First-principles data

Rb2Au3 [Immm] by PBEsol + SOC -> Eliashberg coupling constant λ 0.24, percentage of the electron-phonon coupling constant λ from the three lowest branches 44 %, superconducting critical temperature Tc 0.00 K, anisotropic Tc 0.00 K, Sommerfeld constant γ including the electron-phonon factor (1 + λ) 3.1 mJ/(K² mol of formula units), spin-summed density of states at the Fermi energy 0.21 per eV per atom
SrPtIn6 [P4/mmm, tetragonal] by r2SCAN meta-GGA -> Eliashberg coupling constant λ 0.39, percentage of the electron-phonon coupling constant λ from the three lowest branches 25 %, superconducting critical temperature Tc 0.11 K, anisotropic Tc 0.12 K, Tc^McMillan 0.14 K, critical temperature Tc estimated with the Allen–Dynes equation 0.14 K
ZrNbB4 [P6/mmm, hexagonal] by r2SCAN meta-GGA -> Eliashberg coupling constant λ 0.37, percentage of the electron-phonon coupling constant λ from the three lowest branches 36 %, superconducting critical temperature Tc 0.39 K, anisotropic Tc 0.43 K, Tc^McMillan 0.46 K, critical temperature Tc estimated with the Allen–Dynes equation 0.47 K